Simulation summary

[r²SCAN] Sc6MnRu5 (space group Immm, orthorhombic), (011) face (remark: on (011), with the saddle 0.78 eV below the gas): kinetic barrier to dissociative adsorption of H2O gas with the r2SCAN meta-GGA = 0.00 eV